Computed values

SrIn (Cmcm) by DFT (r2SCAN) → modulus of elasticity in shear 19 GPa, tensile modulus 47 GPa
orthorhombic KY2CuTeSe3 (Cmcm, No. 63) by r2SCAN+rVV10 → modulus of elasticity in shear 28 GPa, tensile modulus 69 GPa
Ta4GaSi (I422) by DFT (r2SCAN) → modulus of elasticity in shear 131 GPa, tensile modulus 327 GPa
hexagonal CrRhAs (P-62m, No. 189) by DFT (r2SCAN) → modulus of elasticity in shear 67 GPa, tensile modulus 177 GPa
Rb3NiF7 (P4/mbm) by r2SCAN+U → modulus of elasticity in shear 13.4 GPa, tensile modulus 35.2 GPa, Poisson's ratio 0.31, crystallographic density Dx 4.05 g/cm^3, bulk modulus 30.8 GPa, universal elastic anisotropy (AU) 2.8
monoclinic Fe2Al3Te2 (P2/m, No. 10) by DFT (r2SCAN) → modulus of elasticity in shear 20 GPa, tensile modulus 49 GPa
rhombohedral Re3C (R-3c, No. 167) by DFT (r2SCAN) → modulus of elasticity in shear 176 GPa, tensile modulus 458 GPa
Zr3Ni4Sb4 (I-42m) by DFT (r2SCAN) → modulus of elasticity in shear 69 GPa, tensile modulus 172 GPa
Sr2Pd4Al5 (Pnma) by DFT (r2SCAN) → modulus of elasticity in shear 38.2 GPa, tensile modulus 99.9 GPa, Poisson's ratio 0.31, crystallographic density Dx 5.63 g/cm^3, bulk modulus 85.0 GPa, universal elastic anisotropy (AU) 0.19
Zr4CoPt (P4/mcc) by DFT (r2SCAN) → modulus of elasticity in shear 32.6 GPa, tensile modulus 89.4 GPa, Poisson's ratio 0.37, crystallographic density Dx 8.88 g/cm^3, bulk modulus 114 GPa, universal elastic anisotropy (AU) 1.0
monoclinic Bi4O3(BO3)2 (P21/c, No. 14) by DFT (r2SCAN) → modulus of elasticity in shear 35.4 GPa, tensile modulus 91.8 GPa, Poisson's ratio 0.30, crystallographic density Dx 8.12 g/cm^3, bulk modulus 73.9 GPa, universal elastic anisotropy (AU) 0.57
monoclinic Te3Se (C2/m, No. 12) by r2SCAN+rVV10 → modulus of elasticity in shear 9 GPa, tensile modulus 25 GPa